Calculated properties

Task: estimate the r2SCAN+U result for AgMn₃O₈ [No. 12].
Answer: rms displacement at 298 K (O, a) 0.102 Å, rms displacement at 298 K (O, b) 0.113 Å and rms displacement at 298 K (O, c) 0.100 Å